Calculated properties

Task: estimate the DFT (r2SCAN) result for BaCu2Ge (Pmmn).
Answer: r2SCAN square-wire resistivity ρ (w = 8 nm, T = 300 K, any SOC correction included) 42.2 μΩ cm, Drude momentum relaxation time of electrons at room temperature in r2SCAN, with any spin-orbit coupling correction included 16.0 fs, phonon-limited resistivity at 77 K from the Ziman formula (r2SCAN, including any spin-orbit correction) 6.63 μΩ cm, Drude plasma frequency from r2SCAN, SOC-corrected where applicable 3.01 eV, r2SCAN phonon-limited temperature coefficient of resistivity α at room temperature with any correction for spin-orbit coupling 0.348 % per K and ρ_max/ρ_min over crystal directions 5.00